Formula & Symmetry & System & Method & Remark & Result \\
\hline
orthorhombic HfZr₂PtAu₂Al₃ & Amm2, orthorhombic & - & SevenNet-0 (machine-learned potential) & - & E_form -0.77 eV per atom \\
monoclinic Hf₄Nb₂Al₃C₃ & C2/c, monoclinic & - & r²SCAN & - & zz component of the Nb electric-field-gradient tensor in its principal axis system 3.79 ×10²¹ V/m²; EFG asymmetry parameter η at the Nb site 0.32; magnitude of CQ(Nb) 29.3 MHz; Nb NQR frequency ν_NQR (highest line) 4.85 MHz \\
Ba2ScInO6 & Fm-3m & - & r²SCAN & - & DOS(EF) 0.60 per eV per atom \\
orthorhombic Li₄TiO₄ & Cmcm, orthorhombic & conduction-band electrons & HSE06+SOC & The electrons are so heavy that they may hop rather than move in bands, which the calculation assumes & S (300 K, doping 1e+18 cm⁻³) -740 μV/K; S (300 K, doping 1e+19 cm⁻³) -542 μV/K; S (300 K, doping 1e+20 cm⁻³) -345 μV/K; S (300 K, doping 1e+21 cm⁻³) -156 μV/K \\
Ta₃Ca electrode on Al₂O₃ & - & - & r²SCAN & a learned potential made the glass; this method failed a lab check: effective work function on HfO₂ & gate electrode EWF 3.26 eV \\
tetragonal LaCuAuSi₂ & I4̄m2, tetragonal & - & r²SCAN & - & L* 74; redness (a*) -1; b* value -3; colour coordinate C* (CIELAB) 3 \\
orthorhombic NaBaBr₃(101) surface & Pnma, orthorhombic & - & r²SCAN & - & γ_surf 0.25 J/m² \\
rhombohedral Sc₃InO₆ & R3, rhombohedral & - & MS-B86bl & doubtful: it includes the strain energy of another functional's geometry & E_form -2.94 eV per atom \\
SrHfF6 & Fm-3m & on the lattice of CaHfF6 & SCAN+rVV10 & - & computed smallest valence-to-conduction band gap at the same k-point 8.124 eV \\
orthorhombic ordered Sr₀.₂₅Ca₀.₇₅Te & Cmmm, orthorhombic & Te vacancy, 4i Wyckoff site with reduced coordinates (0, 0.25, 0) & r²SCAN+rVV10 with HSE06 band edges & further charges may be stable & full width at half maximum of the emission band at 300 K for electron capture at charge +2 0.33 eV \\
orthorhombic KPu₂F₁₁ & Ibam, orthorhombic & - & r²SCAN+U & - & dNN(Pu–F) 2.03 Å; dNN(K–F) 2.73 Å \\
orthorhombic MnGa₂WO₈ & Cmmm, orthorhombic & temp. 300 K & r²SCAN+U & - & lattice thermal conductivity along the a axis within a single 100 nm grain 6.5 W m⁻¹ K⁻¹; intragranular κ_lat along the b axis (grain size 100 nm) 3.8 W m⁻¹ K⁻¹; κL along c in a single 100 nm grain 7.2 W m⁻¹ K⁻¹ \\